Computed values

GGA-PBEsol run on tetragonal In₃Sn (I4/mmm, No. 139) finished: cell volume (Z = 2) = 206.9 Å³
SevenNet-l3i5 (machine-learned potential) run on trigonal Rb₂ZnNiCl₆ (P3̄m1, No. 164) finished: unit cell volume (10 atoms) = 265.4 Å³
HSE06 run on cubic RbTaF₆ (rubidium hexafluorotantalate) (Fm3̄m, No. 225) finished: conventional cell volume (32 atoms) = 846.7 Å³
r²SCAN run on LaPd3Sn2 (C2/m) finished: cell volume V = 764.6 Å³, number of atoms in the cell = 36, volume per atom = 21.24 Å³
PBE+D3 run on trigonal MgZnBiI (P3m1, No. 156) finished: volume of the unit cell = 143.2 Å³, number of atoms in the cell = 4
r2SCAN+rVV10 run on La3RuAg (Cmcm) finished: volume of the unit cell (Z = 4) = 579.8 Å³
GGA-PBE run on orthorhombic PbSi₂Ge₃ (F222, No. 22) finished: unit cell volume = 606.2 Å³, number of atoms in the cell = 24
PET-OMAD-S (machine-learned potential) run on hexagonal Ti₄Cu₃ (P6/mmm, No. 191) finished: unit-cell volume (7 atoms) = 98.11 Å³
r²SCAN run on Sr2MoWO6 (C2/m) finished: volume of the conventional unit cell (20 atoms) = 253.6 Å³
GGA-PBEsol run on tetragonal Ba₂ZrTiO₆ (P4/mmm, No. 123) finished: unit cell volume = 135.6 Å³, number of formula units Z = 1
r²SCAN run on Sr2NbTiO6 (P4/mmm) finished: unit cell volume = 126.0 Å³, number of formula units Z = 1, volume per atom = 12.60 Å³
CHGNet 0.3.0 (machine-learned potential) run on B2 IrAl finished: unit cell volume = 27.45 Å³, number of formula units Z = 1
GGA-PBEsol run on orthorhombic Cu₂SnS₃ (dicopper tin trisulfide) (Imm2, No. 44) finished: unit cell volume = 234.3 Å³, number of atoms in the cell = 12
GGA-PBEsol run on orthorhombic HfZrGe₂N₄ (Pmm2, No. 25) finished: volume of the unit cell = 98.89 Å³, number of atoms in the cell = 8, volume per atom = 12.36 Å³
r²SCAN run on rhombohedral ScHfSiAs (R3m, No. 160) finished: conventional cell volume (hexagonal axes, Z = 3) = 239.2 Å³
r2SCAN+rVV10 run on MgZrSe3 (P63/mmc) finished: unit-cell volume = 267.8 Å³, number of atoms in the cell = 10
r2SCAN+D4 run on Zr2CCl2 (P-3m1) finished: volume of the unit cell (5 atoms) = 92.85 Å³
MEAM (force field) run on tetragonal Cr₄Fe (I4/m, No. 87) finished: cell volume (10 atoms) = 119.0 Å³
r²SCAN run on monoclinic SrCa₅O₆ (C2/m, No. 12) finished: conventional cell volume = 343.9 Å³, number of atoms in the cell = 24
r²SCAN run on monoclinic ScGaN₂ (Cm, No. 8) finished: volume of the conventional unit cell (24 atoms) = 252.9 Å³
MS-B86bl run on tetragonal W₂IrRu (I4/mmm, No. 139) finished: volume of the conventional unit cell = 117.6 Å³, number of formula units Z = 2
TM run on hexagonal Ti₄GaN₂S (P6̄m2, No. 187) finished: volume of the unit cell (Z = 1) = 99.70 Å³
r²SCAN run on orthorhombic InS (indium monosulfide) (Pnnm, No. 58) finished: cell volume (8 atoms) = 198.7 Å³
r²SCAN run on cubic Y₅Ru₃Ga₂ (I2₁3, No. 199) finished: volume of the unit cell = 879.6 Å³, number of formula units Z = 4